Calculated properties

According to GAM, Ge3 Pb1 Si3 Sn1 [Pm, monoclinic] has a cell volume V (Z = 1) of 211.3 Å³.

At the r2SCAN meta-GGA level, Cs1 Pr1 Te3 Zn1 [Cmcm, orthorhombic] shows a cell volume V (24 atoms) of 935.5 Å³ and a volume per atom of 38.98 Å³.

At the GGA-PBEsol level, Al3 B4 Ga2 N12 Sc3 [P3, trigonal] shows a cell volume V of 234.0 Å³ and a number of atoms in the cell of 24.

According to CHGNet 0.3.0 (machine-learned potential), Ni2 S1 Se1 [P-6m2, hexagonal] has a cell volume V of 57.03 Å³ and a number of formula units Z of 1.

According to GGA-PBEsol, O8 Si1 Zr3 [R-3m, rhombohedral] has a cell volume V (hexagonal axes, 36 atoms) of 374.3 Å³.

At the PET-OMat-S (machine-learned potential) level, Hg1 Pb1 S1 Se1 [Pmm2, orthorhombic] shows a cell volume V of 134.0 Å³ and a number of formula units Z of 1.

At the PET-MAD-S 1.6 (machine-learned potential) level, Bi3Sb2Te2 [C2/m] shows a cell volume V of 500.0 Å³ and a number of formula units Z of 2.

At the DFT-LDA level, Hf6 Pd1 Sb1 [Pm-3, cubic] shows a cell volume V of 155.2 Å³ and a number of formula units Z of 1.

At the PET-MAD-S 1.6 (machine-learned potential) level, Ge1 Hg2 P4 Sn1 [I-4, tetragonal] shows a cell volume V (16 atoms) of 382.0 Å³ and a volume per atom of 23.87 Å³.

According to GGA-PBEsol, Ba2NCl [R-3m] has a cell volume V (hexagonal axes, Z = 3) of 320.7 Å³ and a volume per atom of 26.73 Å³.

At the r2SCAN meta-GGA level, TiFePd6 [P4/mmm] shows a cell volume V of 116.7 Å³ and a number of atoms in the cell of 8.

According to HSE06+D3, Ge1 O3 Sn1 [P2<sub>1</sub>/m, monoclinic] has a cell volume V (Z = 2) of 149.4 Å³ and a volume per atom of 14.94 Å³.

At the GGA-PBEsol level, Cu1 P2 Zr1 [P4/nmm, tetragonal] shows a cell volume V of 117.0 Å³ and a number of atoms in the cell of 8.

At the GGA-PBEsol level, Nb1 O4 Sb1 [Pnna, orthorhombic] shows a cell volume V (Z = 4) of 326.4 Å³.

According to LAK, La3 Ni1 [Pnma, orthorhombic] has a cell volume V of 539.8 Å³ and a number of atoms in the cell of 16.

At the r2SCAN+rVV10 level, CdOI2 [P21/c] shows a cell volume V (48 atoms) of 1370 Å³.